Calculated properties

Crystal, Space group, System, Functional, Result
hexagonal FrCrF4, P-62m, -, r2SCAN+U, paramagnetic Curie temperature θp -76 K
tetragonal Cs2GeF2Cl4, I4/mmm, biaxially strained by +2% in the (001) plane, HSE06+BSE, binding energy of the lowest Q = 0 exciton 1.883 eV; energy of the first bright exciton 3.486 eV; index of refraction n at a wavelength of 589 nm accounting for electron-hole attraction 1.726